Computed values

When Tl2CuCdScTe4 (space group C2/m) is calculated with r²SCAN, the conventional cell volume is 1103 Å³ and the number of formula units Z is 4.

When Sc3PtNi2 (space group P4/mmm) is calculated with MACE-MPA-0 (machine-learned potential), the conventional cell volume is 99.80 Å³, the number of atoms in the cell is 6 and the volume per atom is 16.63 Å³.

We ran TM on PbB2GeO6 (space group R-3) and found that its conventional cell volume (hexagonal axes) is 332.2 Å³, its number of formula units Z is 3 and its volume per atom is 11.07 Å³.

When fcc ScH2 is calculated with r²SCAN, the conventional cell volume (12 atoms) is 107.8 Å³.

We ran r2SCAN+rVV10 on Hg3Ta2O2F8 (space group C2/m) and found that its conventional cell volume is 580.8 Å³ and its number of atoms in the cell is 30.

When BiYO3 (space group Pna21) is calculated with r²SCAN, the conventional cell volume (Z = 4) is 308.5 Å³.

When MnFeGa (space group Pnma) is calculated with r²SCAN, the conventional cell volume is 158.5 Å³ and the number of atoms in the cell is 12.

When Pb3Sn2SeSTe3 (space group C2) is calculated with PBEsol, the conventional cell volume is 1200 Å³ and the number of formula units Z is 4.